1. Sc8PTe3S3 (space group R-3m): DFT-r2SCAN number of 3d electrons per scandium atom in filled states 2.0, mean energy of the filled scandium 3d states measured from the Fermi level -2.68 eV, number of 3p electrons per phosphorus atom in filled states 4.1, mean energy of the filled phosphorus 3p states measured from the Fermi level -3.67 eV, number of 5s electrons per tellurium atom in filled states 1.7, mean energy of the filled tellurium 5s states measured from the Fermi level -12.44 eV
2. YMoB3 (space group P21/m): DFT-r2SCAN number of 4d electrons per yttrium atom in filled states 2.1, mean energy of the filled yttrium 4d states measured from the Fermi level -2.93 eV, number of 4d electrons per molybdenum atom in filled states 5.1, mean energy of the filled molybdenum 4d states measured from the Fermi level -3.29 eV, number of 2p electrons per boron atom in filled states 2.4, mean energy of the filled boron 2p states measured from the Fermi level -4.65 eV
3. U2Co6Al19 (space group C2/m): DFT-r2SCAN number of 3p electrons per aluminum atom in filled states 2.1, mean energy of the filled aluminum 3p states measured from the Fermi level -3.90 eV
4. monoclinic Rb2KInF6: DFT-r2SCAN number of 4p electrons per rubidium atom in filled states 6.0, rubidium 4p band centre (filled states only, valence band top at zero) -6.79 eV, number of 3p electrons per potassium atom in filled states 6.0, potassium 3p band centre (filled states only, valence band top at zero) -9.00 eV, number of 5s electrons per indium atom in filled states 0.4, indium 5s band centre (filled states only, valence band top at zero) -3.29 eV
5. Y5AgTe4 (space group I4/m): r2SCAN+rVV10 number of 4d electrons per silver atom in filled states 9.7, mean energy of the filled silver 4d states measured from the Fermi level -5.27 eV, number of 4d electrons per yttrium atom in filled states 2.2, mean energy of the filled yttrium 4d states measured from the Fermi level -2.68 eV, number of 5s electrons per tellurium atom in filled states 1.6, mean energy of the filled tellurium 5s states measured from the Fermi level -12.60 eV
6. SrGe2O5 (space group Cmce): DFT-r2SCAN number of 4s electrons per germanium atom in filled states 0.6, germanium 4s band centre (filled states only, valence band top at zero) -7.81 eV, number of 4p electrons per germanium atom in filled states 1.0, germanium 4p band centre (filled states only, valence band top at zero) -4.71 eV, number of 2p electrons per oxygen atom in filled states 5.1, oxygen 2p band centre (filled states only, valence band top at zero) -2.74 eV
7. Cs2RbZnF6 (space group Fm-3m): DFT-r2SCAN number of 2p electrons per fluorine atom in filled states 5.7, mean energy of the filled fluorine 2p states measured from the Fermi level -1.76 eV
8. La2Ga6Sn (space group P-3m1): DFT-r2SCAN number of 5d electrons per lanthanum atom in filled states 2.2, mean energy of the filled lanthanum 5d states measured from the Fermi level -2.59 eV, number of 4f electrons per lanthanum atom in filled states 0.2, mean energy of the filled lanthanum 4f states measured from the Fermi level -1.56 eV, number of 4s electrons per gallium atom in filled states 1.1, mean energy of the filled gallium 4s states measured from the Fermi level -6.33 eV